* ordered Ga0.25Al0.75P in P-43m, substitutional vanadium impurity at the Al site: the study of a defect (r²SCAN, against HSE06's band edges) defect's formation energy in mid-gap, under the growth that favours it 1.58 eV